Computed values

| Formula | Symmetry | System | Theory | Remark | Result |
|---|---|---|---|---|---|
| Y-Fe-Au compound Y2FeAu | P4/mmm | - | PET-OMat-S (machine-learned potential) | - | bulk modulus 66 GPa |
| bismuth copper oxide (BiCu3O4) | Pm-3n | - | r2SCAN+U | - | states at Fermi level with spin-orbit coupling 0.23 per eV per atom |
| rhombohedral ZrCoF6 | R-3 | - | r2SCAN+U | - | hole mass (in the ab plane) 32 m_e |
| CsRbGeSe2S | C2/m | - | r2SCAN+rVV10 | - | electrons per atom (filled shells, Cs 5p) 6.0; band centre from the valence band top (filled shells, Cs 5p) -7.65 eV; electrons per atom (filled shells, Rb 4p) 6.0; band centre from the valence band top (filled shells, Rb 4p) -10.18 eV; electrons per atom (filled shells, Ge 4s) 1.2; band centre from the valence band top (filled shells, Ge 4s) -9.32 eV |
| Y-Fe-In compound Y3FeIn5 | P-62m | - | PBEsol | not the ground state | transverse speed of sound in a polycrystal 2.410 km/s; elastic Debye temperature 280.8 K |
| Sr-Ag-Au compound Sr3AgAu2 | Cmmm | - | r2SCAN | - | unscreened plasma energy of free electrons 5.59 eV; least unscreened plasma energy over polarisations 5.45 eV; lowest plasmon 9.63 eV; plasmonic quality −ε1/ε2 at 633 nm 0.18; sunlight absorbed by an opaque piece 39 %; daylight through a 10 nm film 49 % |
| magnesium palladium arsenide (MgPd14As) | Amm2 | - | r2SCAN | - | plasma frequency 3.08 eV; rms Fermi velocity 2.22 ×10⁵ m/s; resistivity times mean free path 13.3 ×10⁻¹⁶ Ω m²; lowest plasma frequency 2.62 eV; highest plasma frequency 3.40 eV; resistivity times mean free path along best axis 11.7 ×10⁻¹⁶ Ω m² |
| sodium strontium tin iodide (Na2SrSnI6) | R3 | neutral sodium vacancy (VNa) (site 1 of 2), 40-atom supercell, referenced to the pure elements | r2SCAN | - | formation energy 3.49 eV |
| strontium rhodium niobium oxide (Sr4RhNbO8) | Cmmm | temp. 300 K | r2SCAN | - | lattice thermal conductivity (a) 3.8 W/(m K); lattice thermal conductivity (b) 2.7 W/(m K); lattice thermal conductivity (c) 3.6 W/(m K) |
| Ni3AuSi6 | R-3m | - | r2SCAN | - | unscreened plasma energy of free electrons 5.28 eV; least unscreened plasma energy over polarisations 2.76 eV; lowest plasmon 19.51 eV; sunlight absorbed by an opaque piece 45 %; daylight through a 10 nm film 22 %; width of hyperbolic range 0.19 eV |
| CeHO | R-3m | - | r2SCAN | - | electrons per atom (filled shells, Ce 5d) 1.3; band centre from the valence band top (filled shells, Ce 5d) -4.95 eV; electrons per atom (filled shells, Ce 4f) 1.2; band centre from the valence band top (filled shells, Ce 4f) -0.64 eV; electrons per atom (filled shells, O 2p) 4.7; band centre from the valence band top (filled shells, O 2p) -4.89 eV |
| amorphous O60La40 | - | yttrium substitutional on lanthanum (YLa), site average, E_F = 0 at the VBM, chemical potentials from bulk hcp Y and dhcp La | r2SCAN | the same calculation in HSE06 failed its lab check; a learned potential made the glass | formation energy (charge +1) -0.35 eV; formation energy (charge 0) -0.32 eV; formation energy (charge -1) 3.13 eV |
| ScLiC2O6 | R-3 | germanium substitutional on carbon (GeC), 1 out of 8 | MACE-MPA-0 (machine-learned potential) | - | substitution energy 1.05 eV |
| PmK3Sb2Te6 | C2/m | - | r2SCAN+rVV10 | 4f levels left out | energy above hull 6 meV/atom; density 4.94 g/cm³; formation energy with spin-orbit coupling -0.947 eV/atom |
| PtSiSb | Pbca | holes | r2SCAN + SOC | The undoped crystal's own electrons and holes change the coefficient by 10 μV/K or more up to 10¹⁸ per cm³ at 300 K, up to 10¹⁹ at 600 K and up to 10²⁰ at 900 K, and the second set's often at heavier doping and lower temperature too. Those values hang on the gap, and on giving electrons and holes the same relaxation time. HSE06 gives these bands a gap of 0.40 eV | Seebeck coefficient at 300 K (doping 1e+18 per cm³) 453 μV/K; Seebeck coefficient at 300 K (doping 1e+19 per cm³) 312 μV/K; Seebeck coefficient at 300 K (doping 1e+20 per cm³) 153 μV/K; Seebeck coefficient at 300 K (doping 1e+21 per cm³) 44 μV/K |
| La-Mg-Pt-Zn compound La2MgPt3Zn4 | P-4m2 | - | r2SCAN | - | volume 19.7 Å³/atom |